Computed values

- Zr4EuLa3O14 (No. 166): r²SCAN effective mass of conduction electrons within the a–b plane 13 m₀
- CdCs2O2 (No. 12): r2SCAN+rVV10 m_e* (21° from c*) 0.29 m₀, electron effective mass along [10−1] 0.68 m₀, effective mass of electrons along the crystallographic b axis 0.90 m₀
- Zr2ON2 (I4/mmm): r²SCAN effective mass of conduction electrons within the a–b plane 0.27 m₀
- Nd2CuO4 (Cmce): r²SCAN electron m* (∥ a) 1.1 m₀, m_e*[001] 1.4 m₀
- InPF6 (R-3m): r²SCAN effective mass of conduction electrons within the a–b plane 0.91 m₀, m_e*[001] 0.97 m₀
- Rb3Tl3CoF8 (R-3m): r2SCAN+U effective mass of conduction electrons within the a–b plane 1.5 m₀, m_e*[001] 9.6 m₀
- YEr2TbN4 (No. 10): r²SCAN effective mass of electrons along the crystallographic b axis 0.19 m₀, electron effective mass perpendicular to that direction 0.20 m₀
- BeBiCsS3 (No. 11): r2SCAN+rVV10 m_e* (4° from [101]) 0.43 m₀, effective mass of electrons along the crystallographic b axis 0.70 m₀, electron effective mass along [10−1] 5.0 m₀